Simulation summary

[r2SCAN meta-GGA] SrCuIn6 [P4/mmm]: magnitude of the Cu quadrupole coupling constant = 2.22 MHz, maximum copper nuclear quadrupole resonance (NQR) frequency = 1.11 MHz